When monoclinic AuCsK (space group C2/m) is calculated with r2SCAN, the cell volume V is 621.0 Å³, the number of atoms in the cell is 12 and the volume per atom is 51.75 Å³.
When BaAlBrCl4 (space group C2/m) is calculated with r²SCAN+rVV10, the unit cell volume is 966.3 Å³ and the number of formula units Z is 4.
When hexagonal CuLa₃PbS₇ (space group P6₃) is calculated with PBEsol, the unit cell volume is 547.2 Å³ and the number of formula units Z is 2.
We ran r2SCAN on cubic Al₃Fe₅ (space group Im3̄m) (remark: doubtful) and found that its unit cell volume (Z = 2) is 199.7 Å³ and its volume per atom is 12.48 Å³.
When trigonal ordered Bi₂Te₁.₅Se₁.₅ (space group P3̄m1) is calculated with r²SCAN+rVV10, the volume of the conventional unit cell (20 atoms) is 653.0 Å³.
We ran r²SCAN+rVV10 on orthorhombic Ce₂CuRbS₄ (space group Cmcm) and found that its cell volume V is 811.8 Å³ and its number of atoms in the cell is 32.
When hexagonal Cl₁₃CsSn₃Zn₃ (space group P6₃) is calculated with r2SCAN, the unit-cell volume is 1206 Å³ and the number of atoms in the cell is 40.
When orthorhombic O₄RuW (space group Pnc2) is calculated with r2SCAN, the cell volume is 126.4 Å³, the number of formula units Z is 2 and the volume per atom is 10.53 Å³.